Calculated properties

PET-OMat-S (machine-learned potential) gives GaInN2 (#160) a cell volume (hexagonal axes, 12 atoms) of 166.9 Å³.
r²SCAN gives La27Pt17Pb (P1) a cell volume (45 atoms) of 1278 Å³ and a volume per atom of 28.39 Å³.
GGA-PBE gives CrB-type SrSi a cell volume of 222.6 Å³ and a number of atoms in the cell of 8.
GGA-PBE gives Pb2Cd3Pt3 (#25) a cell volume of 172.3 Å³ and a number of formula units Z of 1.
r²SCAN predicts that TaLi2Na2O4 (#12) has a cell volume of 210.6 Å³ and a number of formula units Z of 2.
GGA-PBEsol predicts that Zn2HgTe3 (#44) has a cell volume of 359.5 Å³, a number of formula units Z of 2 and a volume per atom of 29.96 Å³.
rVV10 gives C11H17NO3 (#1) a cell volume of 265.6 Å³, a number of atoms in the cell of 32 and a volume per atom of 8.299 Å³.
PET-OMAD-S (machine-learned potential) predicts that HfGeO4 (#119) has a cell volume (12 atoms) of 146.8 Å³.
GGA-PBEsol predicts that GaNi2Sb (#187) has a cell volume of 61.17 Å³, a number of formula units Z of 1 and a volume per atom of 15.29 Å³.
GGA-PBEsol gives Ni2CoSi6 (#71) a cell volume (18 atoms) of 228.7 Å³.
PBE+D3(BJ) predicts that Mo3WS8 (#187) has a cell volume of 207.6 Å³, a number of formula units Z of 1 and a volume per atom of 17.30 Å³.
r²SCAN gives LaPtBe (P63/mmc) a cell volume (Z = 2) of 123.1 Å³.
MACE-MPA-0 (machine-learned potential) gives Ru4GeSi (P-6m2) a cell volume of 82.28 Å³ and a number of formula units Z of 1.
r2SCAN+D3(BJ)-ATM predicts that CaTeO4 (#13) has a cell volume of 156.4 Å³ and a number of atoms in the cell of 12.
MACE-MPA-0 (machine-learned potential) gives AlAg (#166) a cell volume (hexagonal axes) of 101.1 Å³ and a number of atoms in the cell of 6.
DFT-LDA gives wurtzite ZnSe (#186) a cell volume (4 atoms) of 86.93 Å³.